DFT results

| compound | space group | system | theory | magnetic ions' share of the states at the poorer edge of the gap by DMFT, taken as 0 if there is no gap or a wide band sets it [%] | electronic heat capacity coefficient by DMFT [mJ/(mol K²)] |
|---|---|---|---|---|---|
| Sn3NiCo3TiZr2 | #156 | double counting: fixed, bands: r2scan, kelvin: 600 | r2SCAN+DMFT at 600 K with a fixed double counting | 0.00 | 58 |